Computed values

- PdPtSc$_2$ (Fm$\bar{3}$m): HSE06 hybrid DFT unit-cell volume (Z = 4) 284.8 Å³
- ZnP$_2$ (I4$_1$22): DFT (PBEsol) unit-cell volume (12 atoms) 215.3 Å³
- Ga$_3$In$_2$P$_5$ (R3m): PET-OMat-S (machine-learned potential) unit-cell volume (hexagonal axes) 692.0 Å³, number of atoms in the cell 30
- LuNi2 Laves phase (Fd-3m): DFT (PBEsol) (remark: doubtful) unit-cell volume (24 atoms) 337.9 Å³
- HfPdBi (P-62m): LAK unit-cell volume 198.5 Å³, number of atoms in the cell 9, volume per atom 22.06 Å³
- YTiGe (P4/nmm): PET-OMat-S (machine-learned potential) unit-cell volume (Z = 2) 126.4 Å³
- BiSb$_3$S$_8$ (Cm): rev-vdW-DF2 unit-cell volume (24 atoms) 565.1 Å³, volume per atom 23.54 Å³
- TiZr$_2$S$_2$Se$_4$ (P3m1): r²SCAN+rVV10 unit-cell volume 211.7 Å³, number of atoms in the cell 9
- Al$_6$NiTa (C2): HSE06 hybrid DFT unit-cell volume 721.6 Å³, number of formula units Z 6
- vacancy-ordered double perovskite PtRb$_2$Cl$_6$: CHGNet 0.3.0 (machine-learned potential) unit-cell volume 1050 Å³, number of formula units Z 4, volume per atom 29.17 Å³
- Zn$_4$Se$_3$Te (Pmm2): DFT-LDA unit-cell volume 185.0 Å³, number of atoms in the cell 8
- Al$_2$Ru$_2$La$_2$B (I4/mmm): DFT (PBEsol) unit-cell volume 276.4 Å³, number of formula units Z 2
- Au6InSn (Fmmm): PET-MAD-S 1.6 (machine-learned potential) unit-cell volume 617.1 Å³, number of formula units Z 4
- V$_2$O$_5$ (P$\bar{1}$): PBE+D3(BJ) unit-cell volume 186.1 Å³, number of atoms in the cell 14
- YCu8Zn4 (I4/mmm): r2SCAN meta-GGA unit-cell volume (26 atoms) 351.8 Å³
- MgFe4Rh5 (P4/mmm): DFT (PBEsol) unit-cell volume 133.7 Å³, number of formula units Z 1, volume per atom 13.37 Å³